Within r²SCAN, Ca₂PmTaO₆ (Pc) is found to have an EFG Vzz (Ta) of -8.05 ×10²¹ V/m², a η of the EFG at Ta of 0.77, a magnitude of the Ta quadrupole coupling constant of 617 MHz and a Ta NQR frequency ν_NQR (highest line) of 124 MHz.

BaSr2Ga2Ge2 (Immm) was studied in r²SCAN, where its EFG Vzz (Ge) equals 5.32 ×10²¹ V/m², its η of the EFG at Ge equals 0.84, its magnitude of the Ge quadrupole coupling constant equals 25.2 MHz and its Ge NQR frequency ν_NQR (highest line) equals 3.95 MHz.

Within r²SCAN, RhGeSb (P21/c) is found to have an EFG Vzz (Sb) of -10.8 ×10²¹ V/m², a η of the EFG at Sb of 0.62, a magnitude of the Sb quadrupole coupling constant of 142 MHz and a Sb NQR frequency ν_NQR (highest line) of 40.1 MHz.

Within r²SCAN+rVV10, K3H2Cl (P-3m1) is found to have an EFG Vzz (H) of -0.013 ×10²¹ V/m², a η of the EFG at H of 0.00, a magnitude of the H quadrupole coupling constant of 0.0009 MHz, a H NQR frequency ν_NQR (highest line) of 0.0007 MHz, an EFG Vzz (Cl) of 1.38 ×10²¹ V/m² and a η of the EFG at Cl of 0.00.

WNi₂RhPt (P2₁/m) was studied in r²SCAN, where its EFG Vzz (W) equals -2.70 ×10²¹ V/m² and its EFG Vzz (Rh) equals -2.45 ×10²¹ V/m².

CH₃O₄PZn (R3̄) was studied in r²SCAN+rVV10, where its EFG Vzz (P) equals -2.34 ×10²¹ V/m² and its η of the EFG at P equals 0.73.

Li₃N (P6/mmm) was studied in r²SCAN, where its EFG Vzz (N) equals 1.24 ×10²¹ V/m², its η of the EFG at N equals 0.00, its magnitude of the N quadrupole coupling constant equals 0.610 MHz and its N NQR frequency ν_NQR (highest line) equals 0.458 MHz.

LiSr₃RuO₆ (R3̄c) was studied in r²SCAN, where its EFG Vzz (O) equals 5.74 ×10²¹ V/m², its η of the EFG at O equals 0.05, its magnitude of the O quadrupole coupling constant equals 3.56 MHz and its O NQR frequency ν_NQR (highest line) equals 1.07 MHz.

Within r²SCAN+U+rVV10, Na₂Cr₃Cl₈ (C2/m) is found to have an EFG Vzz (Na) of -0.54 ×10²¹ V/m², a η of the EFG at Na of 0.61, a magnitude of the Na quadrupole coupling constant of 1.36 MHz and a Na NQR frequency ν_NQR (highest line) of 0.721 MHz.

Within r²SCAN+rVV10, Ba₄SnS₅ (I4) is found to have an EFG Vzz (Ba) of -3.01 ×10²¹ V/m², a η of the EFG at Ba of 0.81, a magnitude of the Ba quadrupole coupling constant of 17.2 MHz, a Ba NQR frequency ν_NQR (highest line) of 9.49 MHz, an EFG Vzz (Sn) of -21.0 ×10²¹ V/m² and a η of the EFG at Sn of 0.00.

Within r²SCAN+rVV10, C10H12Br6N4O (Fdd2) is found to have an EFG Vzz (O) of -12.1 ×10²¹ V/m², a η of the EFG at O of 0.82, a magnitude of the O quadrupole coupling constant of 7.48 MHz and an O NQR frequency ν_NQR (highest line) of 2.04 MHz.

TlTiSbO₆ (P312) was studied in r²SCAN, where its EFG Vzz (Sb) equals 3.59 ×10²¹ V/m², its η of the EFG at Sb equals 0.00, its magnitude of the Sb quadrupole coupling constant equals 47.1 MHz, its Sb NQR frequency ν_NQR (highest line) equals 14.1 MHz, its EFG Vzz (O) equals -7.77 ×10²¹ V/m² and its η of the EFG at O equals 0.94.

Within r²SCAN, Ba₂LaTaO₆ (R3̄) is found to have an EFG Vzz (O) of -1.25 ×10²¹ V/m², a η of the EFG at O of 0.80, a magnitude of the O quadrupole coupling constant of 0.776 MHz and an O NQR frequency ν_NQR (highest line) of 0.212 MHz.

Pd₂GeSi (Pmc2₁) was studied in r²SCAN, where its EFG Vzz (Ge) equals -5.80 ×10²¹ V/m², its η of the EFG at Ge equals 0.27, its magnitude of the Ge quadrupole coupling constant equals 27.5 MHz, its Ge NQR frequency ν_NQR (highest line) equals 4.55 MHz, its EFG Vzz (Si) equals -2.85 ×10²¹ V/m² and its η of the EFG at Si equals 0.45.

Ce₂AcPt₄ (Immm) was studied in r²SCAN, where its EFG Vzz (Ac) equals 15.3 ×10²¹ V/m² and its η of the EFG at Ac equals 0.01.

Within r²SCAN, BaPdZn₁₁ (C2/m) is found to have an EFG Vzz (Ba) of 8.41 ×10²¹ V/m², a η of the EFG at Ba of 0.62, a magnitude of the Ba quadrupole coupling constant of 48.0 MHz, a Ba NQR frequency ν_NQR (highest line) of 25.5 MHz, an EFG Vzz (Pd) of -1.05 ×10²¹ V/m² and a η of the EFG at Pd of 0.45.

Within r²SCAN, ScZr₂Ge₂ (P4/mbm) is found to have an EFG Vzz (Sc) of 0.58 ×10²¹ V/m², a η of the EFG at Sc of 0.00, a magnitude of the Sc quadrupole coupling constant of 3.11 MHz, a Sc NQR frequency ν_NQR (highest line) of 0.666 MHz, an EFG Vzz (Zr) of 3.52 ×10²¹ V/m² and a η of the EFG at Zr of 0.19.

MgMn2S4 (P2/m) was studied in r²SCAN, where its EFG Vzz (Mg) equals -1.59 ×10²¹ V/m², its η of the EFG at Mg equals 0.27, its magnitude of the Mg quadrupole coupling constant equals 7.65 MHz and its Mg NQR frequency ν_NQR (highest line) equals 2.26 MHz.

C₆H₁₃FO₅ (P2₁) was studied in r²SCAN+rVV10, where its EFG Vzz (F) equals 27.3 ×10²¹ V/m² and its η of the EFG at F equals 0.06.

VMn₃Ir₁₂ (P4/mmm) was studied in r²SCAN, where its EFG Vzz (V) equals -0.14 ×10²¹ V/m², its η of the EFG at V equals 0.00, its magnitude of the V quadrupole coupling constant equals 0.180 MHz and its V NQR frequency ν_NQR (highest line) equals 0.038 MHz.

K2TlBi (Pbcm) was studied in r²SCAN+rVV10, where its EFG Vzz (Tl) equals 34.4 ×10²¹ V/m², its η of the EFG at Tl equals 0.29, its EFG Vzz (Bi) equals 30.3 ×10²¹ V/m², its η of the EFG at Bi equals 0.31, its magnitude of the Bi quadrupole coupling constant equals 309 MHz and its Bi NQR frequency ν_NQR (highest line) equals 51.1 MHz.

Within r²SCAN, Co₅Rh (C2/m) is found to have an EFG Vzz (Rh) of 1.07 ×10²¹ V/m² and a η of the EFG at Rh of 0.60.

K₃NpZr₂Te₆ (P1̄) was studied in r²SCAN+rVV10, where its EFG Vzz (Zr) equals -2.57 ×10²¹ V/m², its η of the EFG at Zr equals 0.04, its magnitude of the Zr quadrupole coupling constant equals 10.9 MHz and its Zr NQR frequency ν_NQR (highest line) equals 3.28 MHz.

Mg2Pd8Pt3 (P-1) was studied in r²SCAN, where its EFG Vzz (Mg) equals 0.12 ×10²¹ V/m², its η of the EFG at Mg equals 0.83, its magnitude of the Mg quadrupole coupling constant equals 0.570 MHz and its Mg NQR frequency ν_NQR (highest line) equals 0.155 MHz.

Within r²SCAN+rVV10, NH₄AlF₄ (P4₂/mbc) is found to have an EFG Vzz (N) of 0.023 ×10²¹ V/m², a η of the EFG at N of 0.00, a magnitude of the N quadrupole coupling constant of 0.011 MHz, a N NQR frequency ν_NQR (highest line) of 0.008 MHz, an EFG Vzz (H) of 2.84 ×10²¹ V/m² and a η of the EFG at H of 0.02.

BaCrS3 (Pnma) was studied in r²SCAN, where its EFG Vzz (Ba) equals 6.64 ×10²¹ V/m², its η of the EFG at Ba equals 0.64, its magnitude of the Ba quadrupole coupling constant equals 37.9 MHz, its Ba NQR frequency ν_NQR (highest line) equals 20.2 MHz, its EFG Vzz (Cr) equals 2.54 ×10²¹ V/m² and its η of the EFG at Cr equals 0.04.

Within r²SCAN, ScMg₄Pt₅ (P4/mmm) is found to have an EFG Vzz (Sc) of 1.51 ×10²¹ V/m², a η of the EFG at Sc of 0.00, a magnitude of the Sc quadrupole coupling constant of 8.02 MHz and a Sc NQR frequency ν_NQR (highest line) of 1.72 MHz.

CuSeO₄ (P1̄) was studied in r²SCAN+U, where its EFG Vzz (Se) equals -1.59 ×10²¹ V/m² and its η of the EFG at Se equals 0.84.

CsH₂PO₄ (P2₁/m) was studied in r²SCAN, where its EFG Vzz (Cs) equals 1.10 ×10²¹ V/m², its η of the EFG at Cs equals 0.98, its magnitude of the Cs quadrupole coupling constant equals 0.091 MHz, its Cs NQR frequency ν_NQR (highest line) equals 0.017 MHz, its EFG Vzz (P) equals 2.55 ×10²¹ V/m² and its η of the EFG at P equals 0.95.

Within r²SCAN, YTaPt₂Sn₂ (Pmn2₁) is found to have an EFG Vzz (Y) of 2.39 ×10²¹ V/m², a η of the EFG at Y of 0.88, an EFG Vzz (Ta) of 4.54 ×10²¹ V/m², a η of the EFG at Ta of 0.94, a magnitude of the Ta quadrupole coupling constant of 348 MHz and a Ta NQR frequency ν_NQR (highest line) of 67.5 MHz.

Within r²SCAN+U, Ba₂Cu₂NiF₁₂ (P1̄) is found to have an EFG Vzz (Ba) of 4.84 ×10²¹ V/m², a η of the EFG at Ba of 0.10, a magnitude of the Ba quadrupole coupling constant of 27.6 MHz, a Ba NQR frequency ν_NQR (highest line) of 13.8 MHz, an EFG Vzz (Cu) of -4.19 ×10²¹ V/m² and a η of the EFG at Cu of 0.10.

Within r²SCAN+U, Mg3Fe2Si3O12 (Ia-3d) is found to have an EFG Vzz (Mg) of -0.93 ×10²¹ V/m², a η of the EFG at Mg of 0.17, a magnitude of the Mg quadrupole coupling constant of 4.47 MHz, a Mg NQR frequency ν_NQR (highest line) of 1.33 MHz, an EFG Vzz (Fe) of 0.76 ×10²¹ V/m² and a η of the EFG at Fe of 0.02.